crystal  symmetry  theory  remark  total magnetic moment per atom [μB/atom]
PbVO2H  P4/mmm  WC  not the ground state  0.34
EuO2Rb  R-3m, no. 166  DFT-r2SCAN  -  1.50
Pd2PoTe  P-6m2, no. 187  DFT-PBEsol  -  0.00
Ho2CCl2  R-3m  rev-vdW-DF2  4f moments left out  0.00